## MgZrBi in P4/nmm
r²SCAN+rVV10 results
unit cell volume: 144.9 Å³
number of formula units Z: 2
volume per atom: 24.15 Å³

## AlPd12V3 in P4/mmm
r²SCAN results
unit cell volume (16 atoms): 233.1 Å³

## ordered Zr0.5Ti0.5S2 in P-3m1
MACE-MPA-0+D3(BJ) (machine-learned potential) results
unit cell volume: 123.9 Å³
number of atoms in the cell: 6

## MoSSe in P-3m1
LDA results
unit cell volume (Z = 2): 111.1 Å³
volume per atom: 18.51 Å³